Computed values

| Crystal | Space group | Case | Functional | Remark | Result |
|---|---|---|---|---|---|
| cubic Al₂C | Pa-3, No. 205 | - | r2SCAN meta-GGA | - | mean atomic volume 12 A^3/atom |
| HgCdAs4 | C2221 | - | r²SCAN+rVV10 | - | bulk elastic modulus 38 GPa |
| monoclinic Ca₃Sn₂PbTe₆ | C2/m, No. 12 | under biaxial strain of +1% in the (001) plane | r2SCAN meta-GGA | - | lowest optical-branch frequency at the BZ center (negative for an imaginary mode) -47.54 cm^-1 |
| orthorhombic Sc₂Pt₄AlSi | Amm2, No. 38 | - | r2SCAN meta-GGA | - | average atomic basin volume of scandium from Bader analysis 10.2 Å3; average atomic basin volume of platinum from Bader analysis 23.0 Å3; average atomic basin volume of aluminum from Bader analysis 5.6 Å3; average atomic basin volume of silicon from Bader analysis 10.8 Å3 |
| amorphous HfO₂-doped ZrO₂ (7 mol% HfO₂) | - | - | r²SCAN+rVV10 | a learned potential made the glass | specific mass 5.83 g/cm^3 |
| triclinic Ac₂FeIrO₈ | P-1, No. 2 | - | r²SCAN+U | - | Fe–O nearest-neighbor distance 1.80 Å; Ir–O nearest-neighbor distance 1.90 Å; Ac–O nearest-neighbor distance 2.47 Å |
| triclinic C₈H₁₀N₄O₂ | P-1, No. 2 | - | r²SCAN+rVV10 | - | formation energy per atom 0.0 eV/atom |
| amorphous HfAl2O5 | - | Ni on Al's site, mean over sites | HSE06 hybrid DFT | this method missed its lab check; a learned potential made the glass | E_vert(+1→0) referenced to the valence band maximum 2.14 eV; vertical CTL (+1 → 0) depth from the CBM 3.54 eV; E_vert(0→-1) referenced to the valence band maximum 3.36 eV; vertical CTL (0 → -1) depth from the CBM 2.37 eV; E_vert(-1→0) referenced to the valence band maximum 0.57 eV; vertical CTL (-1 → 0) depth from the CBM 5.16 eV |